Simulation summary

At the r2SCAN level, Ta2V3 (#69) (pressurized to 12 GPa) shows a maximum distance from Ta to its first-shell neighbors of 3.286 angstrom and a change in cell volume of -5.437 %.

At the r2SCAN level, Ta3B4 (#71) ((001) plane strained biaxially by +1.2%) shows a maximum distance from Ta to its first-shell neighbors of 2.524 angstrom and an out-of-plane strain ε⊥ for the (001) orientation of -0.636 %.